First-principles data

Within Eliashberg theory (on r2SCAN's linear response, with PBEsol's spin-orbit correction), In2Te (P-3m1, #164) is found to have a product of λ and the phonons' mean square energy in r2SCAN, with any correction for spin-orbit coupling of 41 meV² and a logarithmic mean energy of the phonons that couple in r2SCAN, with any correction for spin-orbit coupling of 7.1 meV.